| Crystal | Theory | Remark | High-frequency dielectric constant ε_∞ | Static relative permittivity |
|---|---|---|---|---|
| amorphous Al82Hf18 oxynitride with 48% N | r2SCAN+rVV10 | a learned potential made the glass | 4.02 | 11.7 |
| Al0.79Zr0.21O1.07N0.36 glass | r2SCAN+rVV10 | a learned potential made the glass | 3.77 | 12.9 |
| Se65Ge24Te11 glass | r2SCAN+rVV10 | a learned potential made the glass | 7.18 | 12.4 |
| Si0.57B0.43O1.37N0.28 glass | r2SCAN+rVV10 | a learned potential made the glass | 2.32 | 4.00 |
| ZrO2-La2O3 glass (molar ratio 76.5:23.5) | r2SCAN+rVV10 | a learned potential made the glass | 4.42 | 23.3 |
| amorphous Si66Al22Ca12 oxide | r2SCAN+rVV10 | a learned potential made the glass; the cells have voids | 2.36 | 5.77 |
| In2O3-Al2O3-SiO2 glass (molar ratio 54.6:30.6:14.8) | r2SCAN+rVV10 | a learned potential made the glass | 3.70 | 13.1 |
| amorphous Al75Ge20Zr5 oxide | r2SCAN+rVV10 | a learned potential made the glass | 3.02 | 9.53 |